First-principles data

When monoclinic rubidium lanthanum plutonium sulfide Rb<sub>3</sub>LaPu<sub>2</sub>S<sub>6</sub> (C2/m) is calculated with r2SCAN+rVV10, the V/N is 29.1 Å3/atom. When a (001)-oriented surface of monoclinic RhSi (rhodium monosilicide) (P2<sub>1</sub>/c) (Rh termination above Si) is calculated with DFT-r2SCAN, the average surface stress (f<sub>xx</sub> + f<sub>yy</sub>)/2 (positive in tension) is -0.5 N/m. When triclinic Zn-In-Ga compound Zn<sub>2</sub>In<sub>3</sub>Ga<sub>4</sub> (P-1) is calculated with DFT-r2SCAN, the bulk modulus B is 41 GPa. When hexagonal strontium lanthanum platinum phosphide SrLaPt<sub>2</sub>P<sub>2</sub> (P6<sub>3</sub>/mmc) is calculated with DFT-r2SCAN, the formation enthalpy is -1.41 eV per atom. When orthorhombic SnAg<sub>2</sub>Se<sub>2</sub>S (Cmc2<sub>1</sub>) is calculated with r2SCAN+rVV10, the calculated bandgap energy is 0.23 eV. When SrCu2AsF8 (P-1) is calculated with DFT-r2SCAN (remark: doubtful: the average over energy may be far from the value at the Fermi level itself, and can even change the other way), the density of states N(E) averaged over approximately E<sub>F</sub> ± 0.4 eV is 0.220 states/eV per atom. We ran r2SCAN+rVV10 with HSE06 band edges on RuO<sub>2</sub>(100) (P4<sub>2</sub>/mnm) on top of ZnSb<sub>2</sub>O<sub>6</sub>(100) (P4<sub>2</sub>/mnm) (remark: this method failed a lab check: a barrier's change between two metals on one substrate) and found that its electron barrier height is 0.427 eV and its hole barrier height is 2.38 eV. We ran r2SCAN+U on rhombohedral PuS<sub>2</sub>O<sub>8</sub> (R3) and found that its calculated bandgap energy is 1.59 eV. We ran r2SCAN+U+rVV10 on orthorhombic rubidium thallium vanadium chloride RbTl<sub>2</sub>VCl<sub>5</sub> (Immm) and found that its valence-band separation E<sub>v1</sub> − E<sub>v2</sub> within the VBM spin channel is 0.00 eV. When RuB<sub>2</sub>(110) with a Ni(111) overlayer is calculated with r2SCAN+rVV10, the equilibrium interface separation d<sub>eq</sub> is 1.60 angstrom. We ran PBEsol+DMFT on cubic Li-Ti-Rh-Pb compound LiTiRhPb (F-43m) (-0.5% uniaxial strain along [001]) and found that its maximum dynamically screened moment of a d shell in the paramagnetic state is 0.005 μ_B and its largest instantaneous d-shell magnetic moment is 1.642 μ_B. We ran r2SCAN shifted to the HSE06 gap on monoclinic terbium thulium sulfide TbTmS<sub>4</sub> (Cm) and found that its RI at 589 nm (along b) is 2.43, its index of refraction at 589 nm for light polarized 29° from the c-axis is 2.49 and its n(589 nm) at 24° from the a axis is 2.87. We ran DFT-r2SCAN on tetragonal Pt-Au-In compound Pt<sub>2</sub>AuIn (I4/mmm) and found that its bare intraband plasma frequency ħω_p is 6.63 eV, its lowest unscreened intraband plasma energy over electric-field directions is 5.66 eV, its energy of the lowest plasmon mode is 19.43 eV, its negative of the ratio of the real to the imaginary part of the permittivity at 633 nm is 0.15, its percentage of solar radiation absorbed by an opaque slab is 37 % and its visible light transmittance of a 10 nm film is 27 %. When orthorhombic Ti-Ni-Zn compound Ti<sub>11</sub>Ni<sub>4</sub>Zn<sub>9</sub> (Cmmm) is calculated with DFT-r2SCAN, the 3d orbital population per Ti atom (occupied states) is 3.1, the titanium 3d band centre (filled states only, Fermi level at zero) is -1.76 eV, the 3d orbital population per Ni atom (occupied states) is 8.8, the nickel 3d band centre (filled states only, Fermi level at zero) is -2.78 eV, the 3d orbital population per Zn atom (occupied states) is 9.9 and the zinc 3d band centre (filled states only, Fermi level at zero) is -7.32 eV. We ran DFT-r2SCAN on hexagonal zinc indium gallium oxide Zn<sub>4</sub>InGaO<sub>7</sub> (P6<sub>3</sub>/mmc) (at 300 K) and found that its heat-carrier mean free path (median) is 120 nm, its median speed of heat-carrying phonons is 2.6 km s⁻¹ and its median relaxation time of heat-carrying phonons is 33 ps. We ran DFT-r2SCAN on tetragonal V-Al compound V<sub>3</sub>Al (P4/mmm) and found that its real part of the dielectric function at 633 nm is 3.6 and its imaginary relative permittivity (2nk) at 633 nm is 26. When Zr2CP (R-3m) is calculated with DFT-r2SCAN, the V/N is 15.7 Å3/atom. When the point defect V<sub>S</sub> in tetragonal magnesium mercury zinc sulfide Mg<sub>2</sub>HgZnS<sub>4</sub> (I-42m) is calculated with r2SCAN with HSE06 band edges (remark: further charges may be stable), the transition level (0/+2) above E<sub>v</sub> is 1.28 eV and the transition level (0/+2) below E<sub>c</sub> is 1.51 eV. We ran DFT-r2SCAN on tetragonal Ta-Mo compound Ta<sub>2</sub>Mo<sub>3</sub> (I4/mmm) and found that its calculated bandgap energy is 0.00 eV. When NiTi2O5 (C2/c) is calculated with r2SCAN+U shifted to the HSE06 gap, the refractive index at 589 nm normal to the ab plane is 2.33, the RI at 589 nm (along b) is 2.35 and the a-axis refractive index at 589 nm is 2.43. When NaMoO(PO4) (C2/c) is calculated with DFT-HSE06, the largest magnitude of the magnetisation integrated over one Mo-centred atomic sphere is 1.05 μ_B. We ran DFT-r2SCAN on tetragonal calcium magnesium zinc oxide CaMg<sub>6</sub>ZnO<sub>8</sub> (P4/mmm) (at 600 K) and found that its phonon frequency at which cumulative κ<sub>lat</sub> reaches 50% of the total is 71 1/cm and its phonon frequency at which cumulative κ<sub>lat</sub> reaches 90% of the total is 357 1/cm. We ran r2SCAN+U on monoclinic AgV<sub>2</sub>P<sub>3</sub>O<sub>11</sub> (C2/c) and found that its ΔE<sub>hull</sub> is 7 meV per atom and its density is 4.01 g/cm3. When orthorhombic Sn<sub>3</sub>SbF<sub>9</sub> (Pbcm) is calculated with r2SCAN with spin–orbit coupling, the hole-band spin splitting is 0.00 meV, the k-linear spin-splitting coefficient of the valence band is 0.00 eV Å, the energy separation of the spin-split conduction bands is 0.00 meV and the conduction-band spin-splitting constant α is 0.00 eV Å. We ran DFT-r2SCAN on Ba2AgIn (P21/m) and found that its CIELAB lightness L* is 74, its redness (a*) is 4, its color parameter b* is 10 and its chroma C* is 11. We ran DFT-HSE06 on tetragonal CaCrO<sub>4</sub> (calcium chromate(VI)) (I4<sub>1</sub>/amd) and found that its calculated direct gap E<sub>g</sub>^dir is 3.70 eV and its calculated band-gap energy (incl. SOC) is 3.70 eV. When orthorhombic potassium titanium tin oxide K<sub>2</sub>TiSnO<sub>4</sub> (Pmmn) is calculated with DFT-r2SCAN, the calculated minimum vertical band gap in the presence of SOC is 3.20 eV. We ran DFT-HSE06 on Br on N's site in amorphous Si3N4 (remark: this method missed its lab check in oxides; a learned potential made the glass; only 2 of 6 sites gave a value) and found that its trap level σ over sites (vertical transition 0 → -1, energies from E<sub>v</sub>) is 0.19 eV and its trap level σ over sites (vertical transition -1 → 0, energies from E<sub>v</sub>) is 0.11 eV. When CuAu5 (Amm2) is calculated with DFT-r2SCAN, the V/N is 16.7 Å3/atom. When the neutral point defect V<sub>La</sub> in Ga<sub>2</sub>La<sub>4</sub>O<sub>9</sub> cuspidine (site 4e at 0.17 0.62 0.57, La-rich) is calculated with DFT-r2SCAN, the E<sub>f</sub> is 12.57 eV. When orthorhombic GeSe (germanium(II) selenide) (Imm2) is calculated with r2SCAN+rVV10, the ΔE<sub>hull</sub> is 105 meV per atom, the atomisation energy per atom is 3.52 eV per atom and the density is 4.96 g/cm3. In the lab, GeSe (Pnma) shows a cohesive energy of 642 kJ/mol (heats of formation) and a density of 5.6 g/cm³. When BaPdF5 (C2/c) is calculated with DFT-r2SCAN, the DOS effective mass m<sub>d</sub>* of the conduction band is 4.7 m_0, the N<sub>c</sub> at 300 K is 2.5e+20 cm^-3, the energy distance to the next-lowest conduction band with the same spin orientation is 0.47 eV, the hole effective mass m<sub>p</sub>* is 0.66 m_0, the m*<sub>DOS</sub>,h is 6.9 m_0 and the N<sub>V</sub> (300 K) is 4.6e+20 cm^-3.